Calculated properties

Task: estimate the r2SCAN result for Mg3Ti2O7 (Cmc21).
Answer: energy above hull 72 meV/atom, cohesive energy 5.99 eV/atom and density 3.85 g/cm³

Task: estimate the r2SCAN result for orthorhombic ZnAlF5·2H2O (No. 74).
Answer: energy above hull 0.0 meV/atom, cohesive energy 4.17 eV/atom and density 3.08 g/cm³

Task: estimate the r2SCAN+U result for triclinic CuFeP2O7 (No. 1).
Answer: energy above hull 20 meV/atom and density 4.04 g/cm³

Task: estimate the r2SCAN+rVV10 result for monoclinic CaEuBr4 (No. 10).
Answer: energy above hull 35 meV/atom, cohesive energy 4.04 eV/atom and density 4.20 g/cm³

Q: What does r2SCAN+rVV10 give for triclinic C13H13BrO3S (No. 2)?
A: The energy above hull is 183 meV/atom, the cohesive energy is 4.86 eV/atom and the density is 1.71 g/cm³.

Q: What does r2SCAN give for IrSiS (P21/c)?
A: The energy above hull is 0.0 meV/atom, the cohesive energy is 5.64 eV/atom, the density is 8.76 g/cm³ and the formation energy with spin-orbit coupling is -0.705 eV/atom.

Q: What does r2SCAN+U give for monoclinic Li4Ni3Mn(PO4)4 (No. 6)?
A: The energy above hull is 4 meV/atom and the density is 3.77 g/cm³.

Q: What does r2SCAN+rVV10 give for orthorhombic NH4Sn(HPO4)F (No. 62)?
A: The energy above hull is 0.0 meV/atom, the cohesive energy is 4.24 eV/atom, the density is 3.22 g/cm³ and the formation energy with spin-orbit coupling is -1.482 eV/atom.

Q: What does r2SCAN+U give for triclinic Ba2Fe3HP6O22 (No. 2)?
A: The energy above hull is 0.0 meV/atom and the density is 3.74 g/cm³.

Q: What does r2SCAN+rVV10 give for Cs2CeSe2Cl2 (I4/mmm)?
A: The energy above hull is 97 meV/atom, the cohesive energy is 4.05 eV/atom and the density is 3.96 g/cm³.

Q: What does r2SCAN give for trigonal Rb3ScNp2O9 (No. 164)?
A: The energy above hull is 43 meV/atom, the cohesive energy is 5.62 eV/atom, the density is 6.80 g/cm³ and the formation energy with spin-orbit coupling is -2.954 eV/atom.

Q: What does r2SCAN+rVV10 give for monoclinic C5H11ClN4O (No. 4)?
A: The energy above hull is 266 meV/atom, the cohesive energy is 4.18 eV/atom and the density is 1.54 g/cm³.

Task: estimate the r2SCAN+rVV10 result for rhombohedral TlNdS2 (No. 166) (remark: 4f levels left out).
Answer: energy above hull 0.0 meV/atom, density 6.20 g/cm³ and formation energy with spin-orbit coupling -1.646 eV/atom

Q: What does r2SCAN+rVV10 give for Tl2HgHfCl6 (R3)?
A: The energy above hull is 104 meV/atom, the cohesive energy is 3.55 eV/atom, the density is 5.06 g/cm³ and the formation energy with spin-orbit coupling is -1.501 eV/atom.

Task: estimate the r2SCAN+rVV10 result for monoclinic Au3F8 (No. 14).
Answer: energy above hull 0.0 meV/atom, cohesive energy 2.82 eV/atom, density 8.01 g/cm³ and formation energy with spin-orbit coupling -1.158 eV/atom

Q: What does r2SCAN give for Ba3Ge2B6O16 (P-1)?
A: The energy above hull is 0.0 meV/atom, the cohesive energy is 6.26 eV/atom and the density is 4.54 g/cm³.